compound & symmetry & functional & result \\
\hline
NaCa3NbN4 & P-1 & r2SCANh & unit cell volume (Z = 2) 290.9 Å³; volume per atom 16.16 Å³ \\
orthorhombic Au1 Br1 Mo2 S4 & Pmm2 & r2SCAN+rVV10 & unit cell volume 334.2 Å³; number of formula units Z 2 \\
CoNi2In3 & P4/mmm & r2SCAN meta-GGA & unit cell volume 91.48 Å³; number of formula units Z 1 \\
monoclinic Ga3 Ge1 Y1 & P2_1/m & r2SCAN meta-GGA & unit cell volume (80 atoms) 1650 Å³ \\
scheelite-type CaMoO4 & - & r2SCAN meta-GGA & unit cell volume (24 atoms) 312.4 Å³; volume per atom 13.02 Å³ \\
cubic Cu1 Ni1 & Pm-3m & DFT-LDA & unit cell volume 20.98 Å³; number of atoms in the cell 2 \\
orthorhombic Co2 Ni3 Zn5 & Cmmm & r2SCAN meta-GGA & unit cell volume (20 atoms) 236.0 Å³; volume per atom 11.80 Å³ \\
Pd2Cu2InSnBi2 & P3m1 & PET-OMat-S (machine-learned potential) & unit cell volume 170.3 Å³; number of atoms in the cell 8 \\
trigonal Pt1 Te2 & P-3m1 & SevenNet-0 (machine-learned potential) & unit cell volume 79.11 Å³; number of atoms in the cell 3 \\
tetragonal Ba2 Cl4 I2 Mg1 & I4/mmm & DFT (PBE) & unit cell volume 707.3 Å³; number of formula units Z 2 \\
Ca2YbCu2O4Br2 & I4/mmm & r2SCAN+rVV10 & unit cell volume 344.7 Å³; number of atoms in the cell 22; volume per atom 15.67 Å³ \\
La5Cu4Ag & P4/mmm & r2SCAN meta-GGA & unit cell volume (Z = 1) 249.2 Å³ \\